{"compound": "BaIn6Bi4", "space_group": "P-6m2", "method": "r²SCAN+rVV10", "energy above hull [meV/atom]": 107, "cohesive energy [eV/atom]": 2.73, "states at Fermi level [per eV per atom]": 0.33, "unenhanced Sommerfeld coefficient [mJ/(mol K²)]": 8.5, "density [g/cm³]": 7.78, "formation energy with spin-orbit coupling [eV/atom]": -0.151}
{"compound": "rock-salt MnN", "space_group": "Fm-3m", "method": "r²SCAN, harmonic", "ratio of the lowest phonon gap's upper edge to its lower (1 if there is no gap) by r2SCAN": 1, "zero-point energy by r2SCAN [meV per atom]": 59.7, "vibrational entropy at 298 K by r2SCAN [J/(mol K)]": 37.2, "harmonic heat capacity per volume at 298 K by r2SCAN [MJ/(m³·K)]": 3.65}
{"compound": "(NF3)(CF4)", "space_group": "R3m, rhombohedral", "method": "r²SCAN+rVV10, harmonic, at constant volume", "remark": "relaxed again to a c axis 13% shorter than its try's", "harmonic heat capacity at 298 K by r2SCAN [J/(mol K)]": 148.5}
{"compound": "Si48N52 glass (at.%, 2.539 g/cc)", "method": "r²SCAN+rVV10", "remark": "a learned potential made the glass", "vibrational entropy at 300 K [k_B per atom]": 1.37, "zero-point energy [meV/atom]": 102}
{"compound": "Mo2Au", "space_group": "Fmmm", "method": "PBEsol+DMFT", "electronic heat capacity coefficient γ [mJ/(mol K²)]": 6.351}
{"compound": "SrCaIrRh3", "space_group": "R3m", "method": "PBEsol+DMFT", "electronic heat capacity coefficient γ [mJ/(mol K²)]": 18.342}
{"compound": "CaCo2B6", "space_group": "Immm, orthorhombic", "method": "r2SCAN", "energy above hull [meV/atom]": 49, "cohesive energy [eV/atom]": 5.76, "states at Fermi level [per eV per atom]": 0.20, "unenhanced Sommerfeld coefficient [mJ/(mol K²)]": 4.23, "density [g/cm³]": 4.69}
{"compound": "Ba3MgRu2O9", "space_group": "P63/mmc, hexagonal", "method": "r2SCAN", "isochoric heat capacity (50 K) [J/(mol K)]": 60, "isochoric heat capacity (100 K) [J/(mol K)]": 142, "isochoric heat capacity (200 K) [J/(mol K)]": 248, "isochoric heat capacity (298 K) [J/(mol K)]": 300, "isochoric heat capacity (600 K) [J/(mol K)]": 351, "isochoric heat capacity (1000 K) [J/(mol K)]": 366}